Calculated properties

Calculations on BaPtI6 [C2/c, monoclinic] with r2SCAN yield a unit-cell volume (32 atoms) of 1304 Å³. With r2SCAN, we obtain for LaNiIr [Imma, orthorhombic] a unit-cell volume of 211.2 Å³ and a number of atoms in the cell of 12.